| formula | space group | theory | modulus of elasticity in shear [GPa] | elastic modulus [GPa] | ν | calculated density [g/cm3] | bulk modulus of elasticity [GPa] | universal anisotropy |
|---|---|---|---|---|---|---|---|---|
| cubic Li₂AgIn | F4̄3m | DFT (r2SCAN) | 20.9 | 54.8 | 0.31 | 5.61 | 48.6 | 3.9 |